Q: What does r2SCAN give for uranium nickel copper silicide (U$_{2}$Ni$_{3}$CuSi$_{4}$) in P$\bar{4}$m2, tetragonal?
A: The bare plasma frequency ω$_{pl}$ is 2.05 eV, the Fermi velocity v$_{F}$ (rms) is 1.99 ×10⁵ m/s, the ρ·λ is 25.9 ×10⁻¹⁶ Ω m², the ω$_{p}$,min is 1.39 eV, the highest plasma frequency ω$_{p}$ in any direction is 2.31 eV and the ρλ product along the best axis is 22.0 ×10⁻¹⁶ Ω m².

Task: estimate the r²SCAN+rVV10 result for a (1 3 0) slab of strontium lanthanum copper selenide (SrLaCuSe$_{3}$) in Cmcm, orthorhombic (outermost layer Cu, subsurface SrSe, from the bulk band edges).
Answer: conduction band minimum below the vacuum level 2.81 eV

Task: estimate the r2SCAN result for calcium platinum germanide (Ca$_{2}$Pt$_{3}$Ge$_{5}$) in Ibam, orthorhombic.
Answer: real dielectric function ε$_{1}$(633 nm) -2.9 and ε$_{2}$ at 633 nm 17

Task: estimate the HSE06 result for BaTaN2 in R-3m.
Answer: incompressibility 180 GPa

Task: estimate the r²SCAN+rVV10 result for Ni$_{3}$Se$_{2}$(10$\bar{1}$1)/InF$_{3}$(11$\bar{2}$0) (remark: this method failed a lab check: work of separation).
Answer: interface separation energy 0.63 J m-2

Task: estimate the HSE06 + SOC result for YZnGe in P63/mmc.
Answer: undoped electrical conductivity over relaxation time at 300 K 160 ×10¹⁸ per Ω m s, undoped electrical conductivity over relaxation time at 600 K 160 ×10¹⁸ per Ω m s and undoped electrical conductivity over relaxation time at 900 K 160 ×10¹⁸ per Ω m s

Q: What does r2SCAN give for gadolinium copper sulfide (GdCuS$_{2}$) in P2$_{1}$/c, monoclinic?
A: The average volume of gadolinium atoms by Bader partitioning is 16.3 Å3, the average volume of copper atoms by Bader partitioning is 12.5 Å3 and the average volume of sulfur atoms by Bader partitioning is 23.5 Å3.

Q: What does CAM-B3LYP give for ScSeCl in Pmmn, orthorhombic?
A: The theoretical band-gap energy is 5.17 eV.

Task: estimate the r²SCAN, from the Fermi surface result for zirconium nickel silicide (ZrNiSi) in Pnma, orthorhombic.
Answer: mean plasma frequency 1.19 eV

Q: What does r2SCAN give for Sc$_{4}$Nb$_{2}$N$_{3}$S$_{3}$ in C2/c, monoclinic?
A: The electric field gradient V$_{zz}$ at Nb is 2.17 ×10²¹ V/m², the η$_{Q}$(Nb) is 0.48, the absolute value of the nuclear quadrupole coupling constant of niobium is 16.8 MHz and the highest Nb NQR frequency is 2.75 MHz.

Q: What does HSE06 + SOC give for valence-band holes in zirconium aluminum carbide (Zr$_{2}$Al$_{4}$C$_{5}$) in R$\bar{3}$m, rhombohedral?
A: The thermoelectric power at 300 K and a carrier density of 1e+18 cm⁻³ is -10 μV K⁻¹, the thermoelectric power at 300 K and a carrier density of 1e+19 cm⁻³ is -10 μV K⁻¹, the thermoelectric power at 300 K and a carrier density of 1e+20 cm⁻³ is -11 μV K⁻¹ and the thermoelectric power at 300 K and a carrier density of 1e+21 cm⁻³ is -11 μV K⁻¹.

Q: What does r2SCAN give for IrIn$_{2}$Ga intermetallic in I4$_{1}$/amd, tetragonal?
A: The rigidity modulus is 28.2 GPa, the Young's modulus (Y) is 74.9 GPa, the Poisson ratio (ν) is 0.33, the calculated density is 6.79 g cm⁻³, the bulk modulus of elasticity is 71.1 GPa and the universal anisotropy factor A$_{U}$ is 8.8.

Q: What does r2SCAN give for Ta$_{4}$NbRh intermetallic in Cmmm, orthorhombic?
A: The second-order elastic constant C$_{44}$ is 86.4 GPa, the second-order elastic constant C$_{55}$ is 103 GPa and the second-order elastic constant C$_{66}$ is 91.4 GPa.

Q: What does r²SCAN+rVV10 give for the Rb$_{2}$SiAs$_{2}$ (1 1 0) surface in Ibam, orthorhombic (outermost layer Rb, subsurface As) (remark: The ionisation energy lies outside the usual range, so it may be wrong)?
A: The surface formation energy is 0.28 J m-2.

Q: What does r²SCAN+rVV10 give for amorphous Ta52Hf48 oxide (remark: a learned potential made the glass; this method failed its lab check; its conductivities tend to be low)?
A: The Allen–Feldman thermal conductivity κ$_{AF}$ at T = 100 K is 0.378 W/mK, the Allen–Feldman thermal conductivity κ$_{AF}$ at T = 150 K is 0.513 W/mK, the Allen–Feldman thermal conductivity κ$_{AF}$ at T = 200 K is 0.615 W/mK, the Allen–Feldman thermal conductivity κ$_{AF}$ at T = 250 K is 0.692 W/mK, the Allen–Feldman thermal conductivity κ$_{AF}$ at T = 400 K is 0.824 W/mK and the Allen–Feldman thermal conductivity κ$_{AF}$ at T = 500 K is 0.867 W/mK.

Task: estimate the DD-RSH-CAM result for interstitial H in Ba2P2Se6 in P21/c (remark: further charges may be stable).
Answer: charge-state transition level (+1/-1) referenced to the VBM 2.00 eV and charge-state transition level (+1/-1) under the CBM 1.61 eV

Q: What does SCAN+rVV10 give for MnZnSe2 in P-4m2 (remark: not the ground state)?
A: The volume is 23.2 Å³/atom.

Task: estimate the LDA result for platinum nickel silicide (PtNi$_{3}$Si$_{2}$) in P$\bar{6}$m2, hexagonal (1.5 GPa).
Answer: electronic density of states near the Fermi level (within about 0.2 eV) 0.554 states/eV per atom

Q: What does r2SCAN give for brannerite-type ZnV$_{2}$O$_{6}$ in C2/m, monoclinic?
A: The second-order elastic constant C$_{11}$ is 138 GPa, the second-order elastic constant C$_{12}$ is 83.1 GPa, the second-order elastic constant C$_{13}$ is 30.1 GPa, the second-order elastic constant C$_{22}$ is 231 GPa, the second-order elastic constant C$_{23}$ is 79.4 GPa and the second-order elastic constant C$_{33}$ is 86.7 GPa.

Task: estimate the LAK result for YIrCoSi2 in I-4m2 (on the lattice of CaIrCoSi2).
Answer: electronic density of states near the Fermi level (within about 0.2 eV) 0.337 states/eV per atom

Q: What does r2SCAN give for AgIn(SeO4)2 in C2/m?
A: The incompressibility is 40 GPa.

Q: What does r²SCAN+rVV10 and r²SCAN give for BaAu$_{2}$GeSe$_{2}$S$_{2}$ in C2, monoclinic (remark: signs depend on the cell's orientation)?
A: The e$_{34}$ is 0.02 C/m2 and the e$_{36}$ is 0.13 C/m2.

Task: estimate the r²SCAN with HSE06 band edges result for S vacancy in BaCuSF in P4/nmm (in the growth that favours it most) (remark: further charges may be stable).
Answer: formation energy ΔE$_{f}$ with the Fermi level at the center of the bandgap 2.42 eV

Task: estimate the r2SCAN result for AuOF in R$\bar{3}$, rhombohedral.
Answer: formation energy per atom -0.65 eV/atom

Q: What does r²SCAN + SOC give for Sr$_{2}$TaO$_{3}$N in Cmcm, orthorhombic?
A: The 900 K thermoelectric power (TEP) without doping is -240 μV K⁻¹.

Q: What does PET-OMat-S (machine-learned potential) give for Ni$_{4}$InSn$_{7}$ intermetallic in Amm2, orthorhombic?
A: The isotropic aggregate V$_{S}$ is 2.005 km s⁻¹ and the Debye temperature Θ$_{D}$ from the average sound velocity is 249.5 K.

Task: estimate the GW (G0W0 from HSE06) result for magnesium ruthenium oxide (MgRu$_{2}$O$_{6}$) in P4$_{2}$/mnm, tetragonal.
Answer: theoretical band-gap energy 1.23 eV

Q: What does r2SCAN give for the (210) surface of Sc2MnRh in Fm-3m?
A: The work function φ is 3.32 eV.

Task: estimate the r2SCAN result for YMnCoC2 in I-4m2.
Answer: electric field gradient V$_{zz}$ at Y -6.32 ×10²¹ V/m², η$_{Q}$(Y) 0.00, electric field gradient V$_{zz}$ at Mn 5.03 ×10²¹ V/m², η$_{Q}$(Mn) 0.00, absolute value of the nuclear quadrupole coupling constant of manganese 40.1 MHz and highest Mn NQR frequency 12.0 MHz

Q: What does r2SCAN give for Y$_{2}$MgAu intermetallic in P4/mmm, tetragonal?
A: The rigidity modulus is 29.2 GPa, the Young's modulus (Y) is 75.3 GPa, the Poisson ratio (ν) is 0.29, the calculated density is 6.61 g cm⁻³, the bulk modulus of elasticity is 57.4 GPa and the universal anisotropy factor A$_{U}$ is 0.76.

Q: What does r2SCAN give for calcium rhodium palladium germanide (CaRhPdGe$_{2}$) in I$\bar{4}$m2, tetragonal?
A: The number of electrons in occupied 4d states per Rh atom is 8.5, the Rh 4d-band center vs. E$_{F}$ (occupied states) is -2.84 eV, the number of electrons in occupied 4d states per Pd atom is 9.3, the Pd 4d-band center vs. E$_{F}$ (occupied states) is -3.96 eV, the number of electrons in occupied 4s states per Ge atom is 1.5 and the Ge 4s-band center vs. E$_{F}$ (occupied states) is -9.25 eV.

Task: estimate the HSE06 result for Sr2BiMgO6 in P21/c.
Answer: largest absolute integrated magnetization in any O atomic sphere 0.25 μ_B